crystal & symmetry & theory & result \\
\hline
MgMnCl6 & C2 & r2SCAN+U+rVV10 & quadrupole coupling size (Mn) 3.77 MHz; highest NQR line (Mn) 1.12 MHz \\
CuZnIn₂ & Amm2 & r2SCAN & quadrupole coupling size (Zn) 13.5 MHz; highest NQR line (Zn) 4.01 MHz \\
YFe₂GaC & Cmcm & r2SCAN & quadrupole coupling size (Ga) 27.4 MHz; highest NQR line (Ga) 15.0 MHz; field gradient Vzz (C) -2.24 ×10²¹ V/m²; field gradient's asymmetry (C) 0.24 \\
SrCaPd4Sn2 & P-6m2 & r2SCAN & quadrupole coupling size (Ca) 2.51 MHz; highest NQR line (Ca) 0.537 MHz; field gradient Vzz (Sn) 19.2 ×10²¹ V/m²; field gradient's asymmetry (Sn) 0.00 \\
CuGa₂Se₄ & I4̄2m & r2SCAN & quadrupole coupling size (Ga) 2.97 MHz; highest NQR line (Ga) 1.49 MHz; field gradient Vzz (Se) -12.3 ×10²¹ V/m²; field gradient's asymmetry (Se) 0.90 \\
PuBrCl & P3m1 & r2SCAN+rVV10 & quadrupole coupling size (Cl) 0.802 MHz; highest NQR line (Cl) 0.401 MHz \\
Zr5Co2Bi2 & Cmce & r2SCAN & quadrupole coupling size (Bi) 219 MHz; highest NQR line (Bi) 35.3 MHz \\
Cu₂NiInS₄ & I4̄2m & r2SCAN & quadrupole coupling size (Ni) 5.88 MHz; highest NQR line (Ni) 2.94 MHz; field gradient Vzz (In) 2.81 ×10²¹ V/m²; field gradient's asymmetry (In) 0.00; quadrupole coupling size (In) 52.5 MHz; highest NQR line (In) 8.74 MHz \\
Mg₂SbO₂(AsO₄) & Cmcm & r2SCAN & quadrupole coupling size (Sb) 378 MHz; highest NQR line (Sb) 112 MHz; field gradient Vzz (As) 3.21 ×10²¹ V/m²; field gradient's asymmetry (As) 0.83; quadrupole coupling size (As) 24.2 MHz; highest NQR line (As) 13.4 MHz \\
RbKSc₂Br₈ & R3̄ & r2SCAN+rVV10 & quadrupole coupling size (K) 0.261 MHz; highest NQR line (K) 0.130 MHz; field gradient Vzz (Sc) 0.28 ×10²¹ V/m²; field gradient's asymmetry (Sc) 0.00; quadrupole coupling size (Sc) 1.51 MHz; highest NQR line (Sc) 0.323 MHz \\
KTaSe3 & P63mc & r2SCAN+rVV10 & quadrupole coupling size (Ta) 719 MHz; highest NQR line (Ta) 154 MHz; field gradient Vzz (Se) 13.0 ×10²¹ V/m²; field gradient's asymmetry (Se) 0.57 \\
Sc₂Ti₂N₃ & C2/m & r2SCAN & quadrupole coupling size (Ti) 26.7 MHz; highest NQR line (Ti) 5.62 MHz \\
CuZn₄Ga & I4/mcm & r2SCAN & quadrupole coupling size (Zn) 7.55 MHz; highest NQR line (Zn) 2.25 MHz; field gradient Vzz (Ga) -9.08 ×10²¹ V/m²; field gradient's asymmetry (Ga) 0.00; quadrupole coupling size (Ga) 37.6 MHz; highest NQR line (Ga) 18.8 MHz \\
La₂Cu₄GaSi₃ & P4̄m2 & r2SCAN & quadrupole coupling size (Ga) 36.3 MHz; highest NQR line (Ga) 18.1 MHz \\
Ba2SrCa3 & Cmmm & r2SCAN & quadrupole coupling size (Sr) 8.89 MHz; highest NQR line (Sr) 1.41 MHz \\
MnAlO₃ & P1̄ & r2SCAN+U & quadrupole coupling size (Al) 2.98 MHz; highest NQR line (Al) 0.857 MHz \\
Sr5Ge2Sb & I4/mcm & r2SCAN & quadrupole coupling size (Sb) 62.5 MHz; highest NQR line (Sb) 18.7 MHz \\
Zr₃NiRh₂Zn₃ & P6̄2m & r2SCAN & quadrupole coupling size (Ni) 3.06 MHz; highest NQR line (Ni) 1.53 MHz; field gradient Vzz (Rh) 11.9 ×10²¹ V/m²; field gradient's asymmetry (Rh) 0.00; field gradient Vzz (Zn) 0.56 ×10²¹ V/m²; field gradient's asymmetry (Zn) 0.39 \\
C₁₃H₂₀BNO₂ & P1̄ & r2SCAN+rVV10 & quadrupole coupling size (N) 2.52 MHz; highest NQR line (N) 2.23 MHz \\
KCuCm₂Se₄ & Cmcm & r2SCAN+rVV10 & quadrupole coupling size (Cu) 11.6 MHz; highest NQR line (Cu) 6.54 MHz \\
Nb₂Cr₃Al & R3̄m & r2SCAN & quadrupole coupling size (Cr) 9.64 MHz; highest NQR line (Cr) 4.82 MHz; field gradient Vzz (Al) -1.67 ×10²¹ V/m²; field gradient's asymmetry (Al) 0.00; quadrupole coupling size (Al) 5.90 MHz; highest NQR line (Al) 1.77 MHz \\
C₁₄H₈BrFe₂NO₆S₂ & P1̄ & r2SCAN+rVV10 & quadrupole coupling size (Br) 549 MHz; highest NQR line (Br) 275 MHz \\
AgCdScCl₆ & P3̄1c & r2SCAN+rVV10 & quadrupole coupling size (Sc) 0.076 MHz; highest NQR line (Sc) 0.016 MHz; field gradient Vzz (Cl) -8.25 ×10²¹ V/m²; field gradient's asymmetry (Cl) 0.34; quadrupole coupling size (Cl) 16.3 MHz; highest NQR line (Cl) 8.30 MHz \\
CoRe₂O₈·4H₂O & P1̄ & r2SCAN+U+rVV10 & quadrupole coupling size (Re) 193 MHz; highest NQR line (Re) 51.2 MHz \\